Calculated properties

Q: What does r²SCAN give for Ti3SiO [Cmcm]?
A: The root-mean-square displacement of Ti along one axis at 298 K is 0.061 Å, the root-mean-square displacement of Si along one axis at 298 K is 0.064 Å and the root-mean-square displacement of O along one axis at 298 K is 0.065 Å.

Task: estimate the r²SCAN+rVV10 result for C2H2BF3IN [No. 14].
Answer: number of electrons in occupied 2p states per C atom 2.6, DOS-weighted average of E − E_VBM over occupied C 2p states -6.03 eV, number of electrons in occupied 1s states per H atom 0.6, DOS-weighted average of E − E_VBM over occupied H 1s states -6.46 eV, number of electrons in occupied 2p states per B atom 0.9 and DOS-weighted average of E − E_VBM over occupied B 2p states -7.85 eV

Task: estimate the r²SCAN result for Pt8Si [No. 139].
Answer: Pt–Pt nearest-neighbor distance 2.68 Å and nearest-neighbour bond length d(Pt–Si) 2.72 Å

Task: estimate the r²SCAN+rVV10 result for Ca2InTaO6 [P21/c].
Answer: shear modulus G 86 GPa and tensile modulus 220 GPa

Task: estimate the r²SCAN+rVV10 with HSE06 band edges result for Pb(001)/diamond-type C(110).
Answer: Schottky barrier height for electrons 3.97 eV

Task: estimate the GGA-PBEsol result for Nb3Si5As [No. 5] (on the lattice of Nb3Ge5As).
Answer: lowest zone-centre optic mode frequency (negative when imaginary) 131.6 cm-1

Task: estimate the r²SCAN with HSE06 band edges result for a H interstitial defect in CaCuP [No. 194] (in the growth that favours it most).
Answer: charge-state 0 formation energy (EF at the VB maximum) 0.92 eV and charge-state -1 formation energy (EF at the VB maximum) 0.93 eV

Q: What does r²SCAN+rVV10 give for Cs3ScTe3 [C2/m]?
A: The net magnetization is 0.00 Bohr magnetons per atom.

Q: What does r²SCAN give for a Li3LaPt2(11-21) slab [No. 191]?
A: The surface energy σ is 0.82 J m⁻².

Q: What does r²SCAN+rVV10 give for GdIr2Si2 [No. 129]?
A: The heat of formation is -1.11 eV/atom.

Task: estimate the r²SCAN result for ordered Ba0.5Ca0.5HPO4 [No. 14].
Answer: root-mean-square displacement of barium atoms along a at 298 K 0.096 Å, square root of the b-axis mean-square displacement of Ba at 298 K 0.090 Å, root mean square atomic displacement (Ba, ∥ c, 298 K) 0.098 Å, root-mean-square displacement of calcium atoms along a at 298 K 0.085 Å, square root of the b-axis mean-square displacement of Ca at 298 K 0.087 Å and root mean square atomic displacement (Ca, ∥ c, 298 K) 0.106 Å

Task: estimate the r²SCAN result for TiTa5W2 [I4/mmm].
Answer: real part of the dielectric constant at a wavelength of 633 nm -1.1 and optical dielectric constant (imaginary part, 633 nm) 14

Task: estimate the GGA-PBEsol result for Na3LuBr6 [No. 146].
Answer: static dielectric constant 6.9

Task: estimate the r²SCAN result for Zr6MoPd [No. 139].
Answer: Zr 4d contribution to N(EF) in states per eV per Zr atom 1.00, Mo 4d contribution to N(EF) in states per eV per Mo atom 0.99 and Pd 4d contribution to N(EF) in states per eV per Pd atom 0.60

Task: estimate the HSE06 with spin–orbit coupling result for conduction electrons in orthorhombic BaZn2As2.
Answer: 300 K Seebeck coefficient when doped to 1e+18 carriers per cubic centimeter -392 uV/K, 300 K Seebeck coefficient when doped to 1e+19 carriers per cubic centimeter -203 uV/K and 300 K Seebeck coefficient when doped to 1e+20 carriers per cubic centimeter -64 uV/K

Q: What does HSE06 with spin–orbit coupling give for hole carriers in ordered InAs0.25P0.75 [No. 215]?
A: The maximum power factor per unit relaxation time (PF/τ) for Seebeck magnitudes ≥ 100 μV/K at room temperature is 8.8 ×10¹⁰ W/(m K² s) and the maximum power factor per unit relaxation time (PF/τ) for Seebeck magnitudes ≥ 100 μV/K at 600 K is 35 ×10¹⁰ W/(m K² s).

Q: What does r²SCAN with spin–orbit coupling give for electrons in Cu2Te2Se5 [C2/m] (remark: The undoped crystal's own electrons and holes change the coefficient by 10 μV/K or more up to 10²⁰ per cm³ at 300 K, up to 10²¹ at 600 K and up to 10²¹ at 900 K, and the second set's often at heavier doping and lower temperature too. Those values, of which some even have their sign reversed, hang on the overlap, and on giving electrons and holes the same relaxation time. r2SCAN can close a real gap)?
A: The 300 K Seebeck coefficient when doped to 1e+18 carriers per cubic centimeter is 18 uV/K, the 300 K Seebeck coefficient when doped to 1e+19 carriers per cubic centimeter is 17 uV/K, the 300 K Seebeck coefficient when doped to 1e+20 carriers per cubic centimeter is -1 uV/K and the 300 K Seebeck coefficient when doped to 1e+21 carriers per cubic centimeter is -33 uV/K.

Q: What does r²SCAN+U shifted to the HSE06 gap give for Li5CrBr4Cl4 [Cmmm]?
A: The threshold energy for direct absorption of 1 per micrometer is 3.54 eV, the calculated absorption edge offset above Eg is 0.24 eV, the threshold energy for direct absorption of 10 per micrometer is 3.68 eV, the direct absorption coefficient at 589 nm is 0.00 per μm and the maximum theoretical PV efficiency for a 0.5-micrometer-thick absorber (direct absorption only) is 1.3 %.

Q: What does HSE give for BaMgMo2O8 [No. 164]?
A: The calculated min. direct gap is 5.77 eV and the calculated SOC-corrected band gap is 5.71 eV.

Q: What does r²SCAN with HSE06's shift give for amorphous Ge-Te-Se-S (28 at.% Te, 22 at.% Se and 19 at.% S, balance Ge) (remark: a learned potential made the glass; this method failed a lab check: Tauc gap, between like materials)?
A: The calculated optical gap E_opt from Tauc extrapolation is 0.937 eV.

Task: estimate the r²SCAN result for MgPd2Bi [No. 123].
Answer: magnitude of e²qQ/h at the Pd site 44.3 MHz, max. NQR freq. (Pd) 13.3 MHz, Bi-site Vzz -14.4 ×10²¹ V/m², asymmetry parameter η of the Bi EFG tensor 0.00, magnitude of e²qQ/h at the Bi site 147 MHz and max. NQR freq. (Bi) 24.4 MHz

Task: estimate the r²SCAN+D3 result for CdCr2Se4 spinel (remark: D3 may have made this false).
Answer: local spin moment on Cr 2.93 Bohr magnetons

Task: estimate the r²SCAN result for LiCu3 [No. 139].
Answer: V/N 11.6 Å³/atom

Q: What does r²SCAN+rVV10 give for trigonal CdAs2O6(10-10) with an orthorhombic Ba2ZnSb2(010) overlayer?
A: The work per unit area to separate the interface into two free surfaces is 1.04 J m⁻², the smallest cross-interface atomic separation is 2.65 Å and the interface dipole potential is -3.02 eV.

Task: estimate the r²SCAN result for Ba3Mg2Cu2P4 [P-3m1].
Answer: V/N 24.1 Å³/atom

Q: What does HSE give for CrPt3Se8 [No. 12]?
A: The highest spin magnetic moment among all atomic sites is 3.090 Bohr magnetons.

Q: What does r²SCAN give for LaCuO2 [No. 194] (at 600 K)?
A: The phonon frequency below which 50% of the heat is carried is 43 cm-1 and the phonon frequency below which 90% of the heat is carried is 120 cm-1.

Q: What does r²SCAN+rVV10 give for SrAuSb [No. 194]?
A: The reflectance at a wavelength of 450 nm is 49 %, the reflectance at a wavelength of 550 nm is 51 %, the reflectance at a wavelength of 633 nm is 52 % and the reflectance at a wavelength of 650 nm is 51 %.

Q: What does r²SCAN give for ordered Ba0.5Sr0.5FeCoP2 [No. 21] (1 + 1 superlattice)?
A: The average distance between Sr and its 20 nearest neighbours is 3.483 Å.

Task: estimate the PET-OMat-S (machine-learned potential) result for Rb4NaInLi2Te4 [No. 121].
Answer: elastic stiffness c11 27.40 GPa, elastic stiffness c12 8.20 GPa, elastic stiffness c13 12.15 GPa, elastic stiffness c33 22.81 GPa and elastic stiffness c44 4.55 GPa

Q: What does HSE06 with spin–orbit coupling give for hole carriers in Cs2UO4 [No. 139]?
A: The 900 K Seebeck coefficient when doped to 1e+18 carriers per cubic centimeter is 732 uV/K, the 900 K Seebeck coefficient when doped to 1e+19 carriers per cubic centimeter is 534 uV/K, the 900 K Seebeck coefficient when doped to 1e+20 carriers per cubic centimeter is 339 uV/K and the 900 K Seebeck coefficient when doped to 1e+21 carriers per cubic centimeter is 159 uV/K.

Q: What does r²SCAN+U give for Ni6O7 [No. 2] (at 300 K)?
A: The lattice thermal conductivity κL in the a direction is 10 W/mK, the κph ∥ b is 10 W/mK and the c-axis lattice thermal conductivity is 8.3 W/mK.